First-principles data

[r2SCAN+U] Li2CoSnO4 in P2/m: electron effective mass along the b axis = 0.40 mₑ, electron effective mass at 10° from the c axis = 0.46 mₑ, electron eff. mass (10° off the (100) normal) = 0.60 mₑ
[r2SCAN+U] Mn₄Si₅O₁₅ in P-1, No. 2: effective electron mass in the a direction = 1.1 mₑ
[r2SCAN+rVV10] Cs₂Ac₂NpS₆ in C2/m, No. 12: electron effective mass along the b axis = 5.2 mₑ, electron mass 3° off the a-axis = 7.3 mₑ
[r2SCAN] Na₆HCl₅ in C2/m, No. 12: electron m* at 2° relative to the a–b plane normal = 1.2 mₑ, electron mass 2° off the a-axis = 2.2 mₑ, electron effective mass along the b axis = 2.5 mₑ
[r2SCAN] BiGeSbO₆ in P312, No. 149: effective mass of conduction electrons within the a–b plane = 0.37 mₑ, electron m* (∥ c) = 0.72 mₑ
[r2SCAN+rVV10] Ba₂LaGaS₅ in Cmc2₁, No. 36: effective electron mass in the a direction = 0.19 mₑ, electron m* (∥ c) = 0.57 mₑ, electron effective mass along the b axis = 1.3 mₑ
[r2SCAN] SnGeO4 in Cmmm: electron m* (∥ c) = 0.20 mₑ, effective electron mass in the a direction = 0.24 mₑ, electron effective mass along the b axis = 0.26 mₑ
[r2SCAN+rVV10] FrNbOBr₄ in C2, No. 5: electron effective mass at 3° from the c axis = 1.4 mₑ, electron effective mass along the b axis = 3.7 mₑ, electron eff. mass (3° off the (100) normal) = 15 mₑ
[r2SCAN] Li₂ScInS₄ in P2/m, No. 10: electron mass 2° off the a-axis = 0.26 mₑ, electron effective mass along the b axis = 0.54 mₑ, electron m* at 2° relative to the a–b plane normal = 10 mₑ
[r2SCAN] AcPaSi₂O₈ in I-4m2, No. 119: electron m* (∥ c) = 8.4 mₑ
[r2SCAN+rVV10] C15H14O4 in P-1: electron mass 9° off the [1−10] direction = 4.9 mₑ, electron mass 2° off the [110] direction = 15 mₑ, electron m* at 2° relative to the a–b plane normal = 49 mₑ
[r2SCAN] Rb₂K₂RuO₄ in C2/m, No. 12: electron effective mass along the b axis = 28 mₑ, electron mass 9° off the a-axis = 28 mₑ
[r2SCAN+U] Cr2(PO4)Br in P21/c: electron effective mass along the b axis = 20 mₑ, effective electron mass in the a direction = 26 mₑ
[r2SCAN+U+rVV10] CsWOBr₄ in C2, No. 5: electron effective mass along the b axis = 1.1 mₑ
[r2SCAN+rVV10] K₂Au₂ThTe₄ in C2/m, No. 12: electron effective mass at 2° from the c axis = 0.34 mₑ, electron effective mass along the b axis = 0.37 mₑ, electron eff. mass (2° off the (100) normal) = 1.1 mₑ
[r2SCAN+U] Ca₆Ni₅O₁₅ in P2₁, No. 4: electron eff. mass (21° off the (100) normal) = 8.6 mₑ, electron effective mass along the b axis = 14 mₑ, electron effective mass at 21° from the c axis = 16 mₑ